| formula | symmetry | theory | remark | bulk/shear modulus ratio | vl [km s⁻¹] | shear-wave speed cs [km s⁻¹] | average elastic wave velocity vm [km s⁻¹] | Debye temperature [K] | theoretical minimum κL [W m-1 K-1] |
|---|---|---|---|---|---|---|---|---|---|
| Al16Ir7Mg6 | Fm-3m, #225 | r2SCAN | metallic, and in good metals electrons carry most of the heat | 2.03 | 5.79 | 3.15 | 3.52 | 417 | 1.1 |
| SnFe8Hf3 | R3m, #160 | r2SCAN | metallic, and in good metals electrons carry most of the heat | 1.79 | 5.09 | 2.88 | 3.20 | 391 | 1.0 |
| Mo2OsB2 | Pnnm | r2SCAN | metallic, and in good metals electrons carry most of the heat | 2.00 | 6.83 | 3.74 | 4.17 | 557 | 1.6 |
| Sn3IrV12 | Pmmm, #47 | r2SCAN | metallic, and in good metals electrons carry most of the heat | 1.91 | 5.42 | 3.01 | 3.35 | 406 | 1.1 |
| Ti4ScN6 | Cmcm, #63 | r2SCAN | metallic, and in good metals electrons carry most of the heat | 1.56 | 9.74 | 5.73 | 6.35 | 875 | 2.5 |
| V2SnO6 | P-31m, #162 | r2SCAN | metallic, and in good metals electrons carry most of the heat | 1.98 | 8.18 | 4.49 | 5.01 | 683 | 2.0 |
| AlGaMgSe4 | I-4, #82 | r²SCAN+rVV10 | - | 1.89 | 4.08 | 2.27 | 2.53 | 257 | 0.56 |
| Ag3CoTi8 | P4/mmm, #123 | r2SCAN | metallic, and in good metals electrons carry most of the heat | 2.15 | 5.61 | 3.01 | 3.36 | 393 | 1.0 |
| Sr2Au | Pnnm | r2SCAN | metallic, and in good metals electrons carry most of the heat | 2.09 | 2.74 | 1.48 | 1.65 | 142 | 0.26 |
| Ru3CoSr2Si4 | P-4m2, #115 | r2SCAN | metallic, and in good metals electrons carry most of the heat | 1.23 | 5.35 | 3.34 | 3.68 | 419 | 0.98 |
| CrSrF5 | C2/c, #15 | r²SCAN+U | - | 2.61 | 5.45 | 2.74 | 3.08 | 366 | 0.97 |
| TiSiO4 | F-43m, #216 | r2SCAN | - | 4.39 | 9.15 | 3.82 | 4.32 | 471 | 1.2 |
| ZnAuPt2 | R-3m, #166 | r2SCAN | metallic, and in good metals electrons carry most of the heat | 4.14 | 3.83 | 1.64 | 1.85 | 221 | 0.64 |
| InMgYLa | F-43m, #216 | r2SCAN | metallic, and in good metals electrons carry most of the heat | 1.73 | 4.06 | 2.32 | 2.58 | 250 | 0.51 |
| LiO2 | Pbca, #61 | r2SCAN | - | 1.93 | 5.75 | 3.18 | 3.55 | 498 | 1.5 |
| V8BaO16 | P-1, #2 | r²SCAN+U | - | 2.73 | 6.83 | 3.39 | 3.80 | 500 | 1.5 |
| MgS | R3m, #160 | r2SCAN | - | 2.84 | 6.53 | 3.20 | 3.59 | 377 | 0.90 |
| AuAgSr2P2 | P-6m2, #187 | r2SCAN | metallic, and in good metals electrons carry most of the heat | 1.63 | 4.32 | 2.51 | 2.78 | 291 | 0.64 |
| Al2ZnCa2 | C2/m, #12 | r2SCAN | metallic, and in good metals electrons carry most of the heat | 1.64 | 5.51 | 3.19 | 3.55 | 365 | 0.79 |
| Zr3Co2Rh | P4/mmm | r2SCAN | metallic, and in good metals electrons carry most of the heat | 2.53 | 5.28 | 2.69 | 3.01 | 349 | 0.90 |
| TlCu2O10Se2 | C2/m, #12 | r2SCAN | metallic, and in good metals electrons carry most of the heat | 1.54 | 3.04 | 1.79 | 1.98 | 240 | 0.61 |
| GaNi3 | P63/mmc, #194 | r2SCAN | metallic, and in good metals electrons carry most of the heat | 2.42 | 5.82 | 3.01 | 3.36 | 449 | 1.3 |
| Ni8Zr | I4/mmm, #139 | r2SCAN | metallic, and in good metals electrons carry most of the heat | 2.31 | 5.93 | 3.11 | 3.48 | 458 | 1.3 |
| Au4HfSc3 | R-3m, #166 | r2SCAN | metallic, and in good metals electrons carry most of the heat | 3.13 | 3.79 | 1.79 | 2.02 | 223 | 0.57 |